Calculated properties

When monoclinic AlAu<sub>2</sub>Mg<sub>3</sub>Ca<sub>2</sub> in Cm is calculated with DFT-r2SCAN, the distance between the nearest gold and aluminum atoms is 2.69 Å, the distance between the nearest magnesium and gold atoms is 2.72 Å and the distance between the nearest calcium and gold atoms is 2.98 Å. We ran DFT-r2SCAN on tetragonal Pt<sub>2</sub>PdCo<sub>3</sub> in P4/mmm and found that its total magnetic moment per atom is 1.2 μ_B/atom. When orthorhombic Al<sub>5</sub>Pt<sub>3</sub>Ba in Cmcm is calculated with DFT-r2SCAN, the shear modulus is 47.0 GPa, the E is 123 GPa, the Poisson's ratio is 0.31, the density is 8.22 g cm⁻³, the modulus of hydrostatic compression is 108 GPa and the universal anisotropy index (5G_V/G<sub>R</sub> + K<sub>V</sub>/K<sub>R</sub> − 6) is 0.28. When WV4C5 in P-6m2 is calculated with DFT-r2SCAN, the calculated band-gap energy is 0.0 eV. When triclinic MnCo<sub>3</sub>Li<sub>4</sub>O<sub>8</sub> in P-1 is calculated with r2SCAN+U, the total magnetic moment per atom is 0.0 μ_B/atom. We ran r2SCAN+SOC on electron carriers in tetragonal YAsOSe<sub>2</sub> in P4/nmm (remark: The undoped crystal's own electrons and holes change the coefficient by 10 μV/K or more up to 10¹⁹ per cm³ at 300 K, up to 10²⁰ at 600 K and up to 10²⁰ at 900 K, and the second set's often at heavier doping and lower temperature too. Those values hang on the gap, and on giving electrons and holes the same relaxation time. r2SCAN usually makes a gap too narrow) and found that its Seebeck coefficient (1e+20 cm⁻³ doping, 300 K) is -172 uV/K and its Seebeck coefficient (1e+21 cm⁻³ doping, 300 K) is -80 uV/K. When Zr6NbAl5 in P2/m is calculated with DFT-r2SCAN, the bare Drude plasma energy is 2.43 eV, the minimum unscreened ħω_p over polarizations is 2.27 eV, the lowest volume plasmon energy E<sub>p</sub> is 16.20 eV, the negative of the ratio of the real to the imaginary part of the permittivity at 633 nm is 0.05, the α<sub>s</sub> (opaque sample) is 41 % and the luminous transmittance T<sub>lum</sub> for a 10 nm thin film is 20 %. We ran r2SCAN+rVV10 on Sn2SbCl7 in C2/c and found that its Sn 5s orbital occupancy per atom is 1.9, its Sn 5s-band center vs. VBM (occupied states) is -4.08 eV, its Sn 5p orbital occupancy per atom is 1.4, its Sb 5s orbital occupancy per atom is 1.9, its Sb 5s-band center vs. VBM (occupied states) is -7.43 eV and its Sb 5p orbital occupancy per atom is 2.0. We ran DFT-r2SCAN on the neutral Ca vacancy (next to 7 Cu) in orthorhombic AlCu<sub>3</sub>Ca<sub>4</sub> in Pmm2 (32-atom cell, from the pure elements) and found that its defect formation energy is 1.9 eV. We ran r2SCAN+rVV10 on the bct indium(001)/tetragonal CdZnTe<sub>2</sub>(100) [zincblende (110)] interface (remark: this method failed a lab check: work of separation) and found that its W<sub>sep</sub> is 0.453 J/m2. When monoclinic Ga<sub>2</sub>Zn<sub>4</sub>Mg<sub>3</sub> in C2/m is calculated with DFT-r2SCAN (remark: metallic, and in good metals electrons carry most of the heat), the Pugh ratio (K/G) is 2.39, the longitudinal acoustic velocity is 4.43 km s⁻¹, the shear sound velocity is 2.30 km s⁻¹, the average sound speed v<sub>avg</sub> is 2.57 km s⁻¹, the Debye temperature is 297 K and the minimal lattice thermal conductivity (k<sub>min</sub>) is 0.76 W/(m K). When orthorhombic Zn<sub>5</sub>La<sub>2</sub>Ge in Cmcm is calculated with DFT-r2SCAN, the formation enthalpy is -0.5 eV per atom.